First-principles data

Formula & Space group & System & Theory & Remark & Result \\
\hline
Ag6SiO4(SO4) & I41/amd & holes & HSE06 + SOC & - & Seebeck coefficient at 300 K and a carrier concentration of 1e+18 cm⁻³ 518 uV/K; Seebeck coefficient at 300 K and a carrier concentration of 1e+19 cm⁻³ 321 uV/K; Seebeck coefficient at 300 K and a carrier concentration of 1e+20 cm⁻³ 143 uV/K \\
RbY(SeO3)Cl2 & P-1 & electrons & r2SCAN + SOC & The electrons are so heavy that they may hop rather than move in bands, which the calculation assumes & Seebeck coefficient at 300 K and a carrier concentration of 1e+18 cm⁻³ -749 uV/K; Seebeck coefficient at 300 K and a carrier concentration of 1e+19 cm⁻³ -550 uV/K; Seebeck coefficient at 300 K and a carrier concentration of 1e+20 cm⁻³ -352 uV/K; Seebeck coefficient at 300 K and a carrier concentration of 1e+21 cm⁻³ -158 uV/K \\